Simulation summary

According to r²SCAN, Sc<sub>4</sub>Zn<sub>3</sub>Al (R-3m) has a bulk modulus of 82 GPa.
At the r²SCAN level, D024 HfPt3 (P63/mmc) shows a crystal density of 19.70 g cm⁻³, a ΔE vs. competing phases of -148 meV per atom, a cohesion energy of 7.00 eV per atom and a total density of states (TDOS) at E<sub>F</sub> of 0.09 per eV per atom.
At the r²SCAN level, Zr3Cu8 (Pnma) shows a DOS(E<sub>F</sub>) of 0.59 per eV per atom.
At the r²SCAN level, Co<sub>13</sub>Ni<sub>3</sub> (Amm2) shows a ΔH<sub>f</sub> of 0.01 eV per atom.
According to HSE, PrDyYb<sub>2</sub>S<sub>6</sub> (P2<sub>1</sub>/m) (remark: 4f levels left out) has a theoretical E<sub>g</sub>^dir of 1.53 eV.
At the r2SCAN+rVV10 level, CsCuThTe<sub>3</sub> (Cmcm) shows a theoretical E<sub>g</sub> of 1.33 eV.
According to r²SCAN, Ca<sub>2</sub>Pd<sub>3</sub>Cu (R-3m) has a DOS(E<sub>F</sub>) of 0.36 per eV per atom.
At the r²SCAN level, CaY2Ni4In2 (C2/m) shows a Ca 3d contribution to N(E<sub>F</sub>) in states per eV per Ca atom of 0.22, an Y 4d contribution to N(E<sub>F</sub>) in states per eV per Y atom of 0.64, a Ni 3d contribution to N(E<sub>F</sub>) in states per eV per Ni atom of 0.54, an In 5s contribution to N(E<sub>F</sub>) in states per eV per In atom of 0.035 and an In 5p contribution to N(E<sub>F</sub>) in states per eV per In atom of 0.55.
According to r²SCAN, ThCo<sub>2</sub>Si<sub>2</sub> (I4/mmm) has a bulk modulus of 157 GPa.
At the r2SCAN+D3(BJ) level, a sheet of TaPtSe3Te (Cm) (3 layers) shows an energy of cleavage of 0.44 J m-2.
At the r²SCAN level, Sc<sub>3</sub>Pd<sub>7</sub>Si<sub>4</sub> (C2/m) shows a crystal density of 7.44 g cm⁻³, a ΔE vs. competing phases of 17 meV per atom, a cohesion energy of 5.15 eV per atom and a total density of states (TDOS) at E<sub>F</sub> of 0.47 per eV per atom.
According to r²SCAN, BaInSn (P6<sub>3</sub>/mmc) has a main component V<sub>zz</sub> of the EFG tensor at In of 5.88 ×10²¹ V/m², an EFG asymmetry parameter η at the In site of 0.00, an In quadrupolar coupling constant C<sub>Q</sub> (absolute value) of 110 MHz, a highest zero-field quadrupole resonance frequency of the In nuclei of 18.3 MHz, a main component V<sub>zz</sub> of the EFG tensor at Sn of -9.15 ×10²¹ V/m² and an EFG asymmetry parameter η at the Sn site of 0.00.
At the r²SCAN level, orthorhombic Al1 Co1 F5 (Immm) (remark: without LO-TO splitting) shows an ω<sub>max</sub>(Γ) of 751 cm^-1.
According to r²SCAN, NaPbAlF6 (P-31c) has an atomic volume of 14.2 A^3/atom.
According to r²SCAN, SrAuZn (Pnma) has an Au 5d PDOS per atom integrated over occupied states of 9.8, an Au 5d-band center vs. E<sub>F</sub> (occupied states) of -4.77 eV, a Zn 3d PDOS per atom integrated over occupied states of 10 and a Zn 3d-band center vs. E<sub>F</sub> (occupied states) of -7.51 eV.
According to r2SCAN+U, SrFeSbO<sub>5</sub> (Pbam) has a maximum local magnetic moment of 3.91 μ_B, a saturation magnetization of 0.00 T and an energy advantage of parallel spin alignment over the best alternative arrangement of -5 meV per magnetic atom.
According to r²SCAN, Ba<sub>4</sub>GaSn<sub>3</sub> (Pmm2) has a C<sub>44</sub> of 13.6 GPa, a C<sub>55</sub> of 12.8 GPa and a C<sub>66</sub> of 30.1 GPa.
According to r²SCAN, Pb<sub>4</sub>SSe<sub>2</sub>Te (P2/m) has a min. optical phonon freq. at Γ (imag. as negative) of -48.95 cm^-1.
At the r²SCAN level, La<sub>2</sub>RhIrIn<sub>4</sub> (Amm2) shows an average Bader charge of La of 1.41 e, an average Bader charge of Rh of -1.20 e, an average Bader charge of Ir of -1.56 e and an average Bader charge of In of -0.01 e.
At the r²SCAN level, CoNi<sub>3</sub>Si<sub>8</sub> (Pm-3m) shows a crystal density of 4.98 g cm⁻³, a ΔE vs. competing phases of -18 meV per atom, a cohesion energy of 5.06 eV per atom and a total density of states (TDOS) at E<sub>F</sub> of 0.14 per eV per atom.
At the r²SCAN level, Sc<sub>2</sub>PtAg (Fm-3m) shows an ε<sub>1</sub> at 633 nm of -2.3 and an ε<sub>2</sub> at 633 nm of 5.9.
According to r²SCAN, a neutral Nb-on-Ga antisite in Ba2GaNbO6 (P4/mmm) (40-atom cell) has an average outward displacement of the defect's nearest neighbors of -0.043 angstrom and a greatest distance moved by any host atom of 0.097 angstrom.
At the HSE level, the (001) surface of AgZn2AlS4 (I-42m) (ending in half a plane of Zn over 2 S, from the bulk band edges) shows a VBM depth below vacuum of 6.36 eV.
At the HSEsol level, the (001) surface of ZrRh<sub>8</sub>Sb<sub>2</sub> (Immm) (12.1-Å-thick slab) shows a mean density of states in a window of roughly ±0.2 eV centred on E<sub>F</sub> of 0.677 states/eV per atom.
According to r2SCAN+rVV10, CsGd<sub>2</sub>CuS<sub>4</sub> (Cmcm) has a Gd quadrupolar coupling constant C<sub>Q</sub> (absolute value) of 79.2 MHz, a highest zero-field quadrupole resonance frequency of the Gd nuclei of 39.6 MHz, a main component V<sub>zz</sub> of the EFG tensor at Cu of -2.92 ×10²¹ V/m², an EFG asymmetry parameter η at the Cu site of 0.38, a Cu quadrupolar coupling constant C<sub>Q</sub> (absolute value) of 15.5 MHz and a highest zero-field quadrupole resonance frequency of the Cu nuclei of 7.94 MHz.
At the r²SCAN level, ScZn<sub>4</sub>Al (C2/m) shows a Zn–Zn nearest-neighbor distance of 2.50 angstrom, a nearest-neighbour Zn–Al distance of 2.72 angstrom and a nearest-neighbour Sc–Zn distance of 2.87 angstrom.
According to r2SCAN+D3(BJ), SiBiTe3 (R-3) has a ΔH<sub>f</sub> of -0.22 eV per atom.
At the r²SCAN level, the O 1s core level of Li8TaNb7O24 (R3) (reference: IrO2, in space group 136) shows a binding energy relative to the valence band maximum of 527.49 eV, a core-level shift of -2.51 eV, a core-level shift in the initial-state approximation of -3.85 eV and a final-state contribution to the CLS of 1.35 eV.
At the r²SCAN level, MgPd<sub>7</sub>Si<sub>2</sub> (I4/mmm) shows a σ<sub>abs</sub>/V for a small spherical nanoparticle in water at λ = 400–700 nm of 19 μm²/μm³ and a σ<sub>abs</sub>/V for a small spherical nanoparticle in water at λ = 700–1350 nm of 4.8 μm²/μm³.
At the HSE level, marcasite LiO2 (Pnnm) shows a theoretical E<sub>g</sub>^dir of 2.38 eV.
At the r2SCAN+rVV10 level, K<sub>3</sub>YbAt<sub>6</sub> (C2) shows a mean K Bader volume of 23.0 Å3, a mean Yb Bader volume of 17.3 Å3 and a mean At Bader volume of 63.1 Å3.
At the r2SCAN+rVV10 level, La<sub>6</sub>Al<sub>3</sub>Se<sub>14</sub> (P3) shows an average Bader charge of La of 1.86 e, an average Bader charge of Al of 2.21 e and an average Bader charge of Se of -1.27 e.